Formula & Symmetry & Functional & Sommerfeld parameter γ [mJ/(mol K²)] \\
\hline
TiNb3W3Al & R3 & PBEsol+DMFT & 8.912 \\
MoCo2 & Immm & PBEsol+DMFT & 18.771 \\
Nb7W & I4/mmm & PBEsol+DMFT & 25.304 \\
Ni2Ag3Cu2 & C2/m & PBEsol+DMFT & 12.663 \\